According to r2SCAN + SOC, Ca3Te2S [P-3m1, trigonal] has an intrinsic charge-carrier density (n_i, 900 K) of 5.5e+15 per cm³.
According to HSE06 + SOC, InGa4Sb5 [R3m] has an intrinsic charge-carrier density (n_i, 300 K) of 6.5e+15 per cm³, an intrinsic charge-carrier density (n_i, 600 K) of 2.7e+17 per cm³ and an intrinsic charge-carrier density (n_i, 900 K) of 1.7e+18 per cm³.
According to r2SCAN + SOC, ordered SnSe0.5S1.5 [Pm, monoclinic] (remark: The undoped crystal's own electrons and holes change the coefficient by 10 μV/K or more up to 10¹⁸ per cm³ at 900 K, and the second set's often at heavier doping and lower temperature too. Those values hang on the gap, and on giving electrons and holes the same relaxation time. r2SCAN usually makes a gap too narrow. HSE06 gives these bands a gap of 1.75 eV) has an intrinsic charge-carrier density (n_i, 900 K) of 7.4e+16 per cm³.
According to r2SCAN + SOC, Cu3NaTe2 [R-3m, rhombohedral] (remark: The undoped crystal's own electrons and holes change the coefficient by 10 μV/K or more up to 10¹⁸ per cm³ at 600 K and up to 10¹⁹ at 900 K, and the second set's often at heavier doping and lower temperature too. Those values, of which some even have their sign reversed, hang on the gap, and on giving electrons and holes the same relaxation time. r2SCAN usually makes a gap too narrow. HSE06 gives these bands a gap of 0.79 eV) has an intrinsic charge-carrier density (n_i, 300 K) of 1.2e+15 per cm³, an intrinsic charge-carrier density (n_i, 600 K) of 2.3e+17 per cm³ and an intrinsic charge-carrier density (n_i, 900 K) of 2.3e+18 per cm³.
At the r2SCAN + SOC level, RhSbSe [P2_13, cubic] (remark: The undoped crystal's own electrons and holes change the coefficient by 10 μV/K or more up to 10¹⁹ per cm³ at 900 K, and the second set's often at heavier doping and lower temperature too. Those values hang on the gap, and on giving electrons and holes the same relaxation time. r2SCAN usually makes a gap too narrow. HSE06 gives these bands a gap of 1.13 eV) shows an intrinsic charge-carrier density (n_i, 600 K) of 9.3e+16 per cm³ and an intrinsic charge-carrier density (n_i, 900 K) of 2.7e+18 per cm³.
According to r2SCAN + SOC, SbTeSe [C2/m, monoclinic] (remark: The undoped crystal's own electrons and holes change the coefficient by 10 μV/K or more up to 10¹⁹ per cm³ at 300 K, up to 10²⁰ at 600 K and up to 10²⁰ at 900 K, and the second set's often at heavier doping and lower temperature too. Those values, of which some even have their sign reversed, hang on the overlap, and on giving electrons and holes the same relaxation time. r2SCAN can close a real gap. HSE06 gives these bands a gap of 0.21 eV) has an intrinsic charge-carrier density (n_i, 300 K) of 8.3e+18 per cm³, an intrinsic charge-carrier density (n_i, 600 K) of 3.1e+19 per cm³ and an intrinsic charge-carrier density (n_i, 900 K) of 8.1e+19 per cm³.
At the HSE06 + SOC level, cubic ScN shows an intrinsic charge-carrier density (n_i, 600 K) of 8.1e+15 per cm³ and an intrinsic charge-carrier density (n_i, 900 K) of 2.9e+17 per cm³.
At the HSE06 + SOC level, AlCuGeTe4 [I-4, tetragonal] shows an intrinsic charge-carrier density (n_i, 300 K) of 1e+14 per cm³, an intrinsic charge-carrier density (n_i, 600 K) of 9.2e+16 per cm³ and an intrinsic charge-carrier density (n_i, 900 K) of 1.3e+18 per cm³.
At the HSE06 + SOC level, CdO [R3m, rhombohedral] shows an intrinsic charge-carrier density (n_i, 600 K) of 1.5e+15 per cm³ and an intrinsic charge-carrier density (n_i, 900 K) of 9.1e+16 per cm³.
At the HSE06 + SOC level, alpha-NaFeO2-type HfSrN2 shows an intrinsic charge-carrier density (n_i, 600 K) of 7.3e+14 per cm³ and an intrinsic charge-carrier density (n_i, 900 K) of 6e+16 per cm³.
At the r2SCAN + SOC level, GaAs [P4_2/mnm, tetragonal] (remark: The undoped crystal's own electrons and holes change the coefficient by 10 μV/K or more up to 10¹⁸ per cm³ at 900 K, and the second set's often at heavier doping and lower temperature too. Those values hang on the gap, and on giving electrons and holes the same relaxation time. r2SCAN usually makes a gap too narrow. HSE06 gives these bands a gap of 1.24 eV) shows an intrinsic charge-carrier density (n_i, 600 K) of 3.6e+15 per cm³ and an intrinsic charge-carrier density (n_i, 900 K) of 1.5e+17 per cm³.
According to HSE06 + SOC, NiNbAs [Pnma, orthorhombic] has an intrinsic charge-carrier density (n_i, 300 K) of 2.3e+20 per cm³, an intrinsic charge-carrier density (n_i, 600 K) of 3.4e+20 per cm³ and an intrinsic charge-carrier density (n_i, 900 K) of 5.2e+20 per cm³.